BiSiTe3 (space group P-31m); r²SCAN+rVV10; ratio of bulk modulus to shear modulus: 1.85; longitudinal speed of sound: 2.56 km s⁻¹; transverse acoustic velocity: 1.43 km s⁻¹; v_m: 1.60 km s⁻¹; θ_Debye: 147 K; κ_min: 0.29 W/m-K
MnAl2Si (space group P6_3/mmc, hexagonal); r2SCAN (remark: metallic, and in good metals electrons carry most of the heat); ratio of bulk modulus to shear modulus: 1.55; longitudinal speed of sound: 7.67 km s⁻¹; transverse acoustic velocity: 4.52 km s⁻¹; v_m: 5.01 km s⁻¹; θ_Debye: 624 K; κ_min: 1.6 W/m-K
YPd4AuAl2 (space group I4/mmm, tetragonal); r2SCAN (remark: metallic, and in good metals electrons carry most of the heat); ratio of bulk modulus to shear modulus: 2.54; longitudinal speed of sound: 4.73 km s⁻¹; transverse acoustic velocity: 2.40 km s⁻¹; v_m: 2.69 km s⁻¹; θ_Debye: 318 K; κ_min: 0.83 W/m-K
GaGeS (space group R-3m, rhombohedral); r²SCAN+rVV10; ratio of bulk modulus to shear modulus: 1.58; longitudinal speed of sound: 4.21 km s⁻¹; transverse acoustic velocity: 2.47 km s⁻¹; v_m: 2.73 km s⁻¹; θ_Debye: 290 K; κ_min: 0.65 W/m-K
PtPb4 (space group P4/nbm, tetragonal); r2SCAN (remark: metallic, and in good metals electrons carry most of the heat); ratio of bulk modulus to shear modulus: 3.69; longitudinal speed of sound: 2.42 km s⁻¹; transverse acoustic velocity: 1.08 km s⁻¹; v_m: 1.22 km s⁻¹; θ_Debye: 120 K; κ_min: 0.28 W/m-K
BaY2Si3O10 (space group P2_1/m, monoclinic); r2SCAN; ratio of bulk modulus to shear modulus: 2.40; longitudinal speed of sound: 6.02 km s⁻¹; transverse acoustic velocity: 3.12 km s⁻¹; v_m: 3.49 km s⁻¹; θ_Debye: 435 K; κ_min: 1.2 W/m-K
Ti4AuZn (space group P4/mmm); r2SCAN (remark: metallic, and in good metals electrons carry most of the heat); ratio of bulk modulus to shear modulus: 2.16; longitudinal speed of sound: 5.34 km s⁻¹; transverse acoustic velocity: 2.85 km s⁻¹; v_m: 3.19 km s⁻¹; θ_Debye: 373 K; κ_min: 0.95 W/m-K
ordered Mg0.2Cd0.8Te (space group I-4m2, tetragonal); r²SCAN+rVV10; ratio of bulk modulus to shear modulus: 3.08; longitudinal speed of sound: 3.33 km s⁻¹; transverse acoustic velocity: 1.58 km s⁻¹; v_m: 1.78 km s⁻¹; θ_Debye: 163 K; κ_min: 0.34 W/m-K